First-principles data

rhombohedral Ho1 Rb1 Se2 (R$\bar{3}$m), at T = 300 K; r2SCAN+rVV10; median free path of the heat carriers: 18 nm; median speed of heat-carrying phonons: 1.7 km s⁻¹; median phonon lifetime (heat-carrying modes): 11 ps